Calculated properties

formula & symmetry & theory & result \\
\hline
Zr$_2$PbBaO$_6$ & #25 & DFT-PBEsol & conventional cell volume 144.8 Å³; number of atoms in the cell 10; volume per atom 14.48 Å³ \\
Sn$_3$BaO$_4$ & #190 & DFT (r2SCAN) & volume of the conventional unit cell (Z = 2) 311.8 Å³ \\